* Cs2Co2PdSe4 (Fmmm): r2SCAN+rVV10 Néel temperature 55 K, mean-field transition temperature TMF 175 K, paramagnetic Curie temperature θp -58 K, magnon energy bandwidth 121 meV, fastest spin-wave speed 48 km s⁻¹
* diamond cubic silicon (Fd-3m), complex of Ga on a lattice site and Ga on a lattice site: HSE06 acceptor ionization energy (0/-1) 0.54 eV, Ec − ε(0/-1) 0.60 eV, ε(-1/-2) − Ev 0.90 eV, Ec − ε(-1/-2) 0.25 eV
* Ba2LaCu3O6 (P4/mmm): r2SCAN+U cell volume per atom 15.3 A^3/atom
* CaMn2(P2O7)2 (P1): r2SCAN+U mean atoms-in-molecules (AIM) charge on Ca 1.70 e, mean atoms-in-molecules (AIM) charge on Mn 1.92 e, mean atoms-in-molecules (AIM) charge on P 3.88 e, mean atoms-in-molecules (AIM) charge on O -1.50 e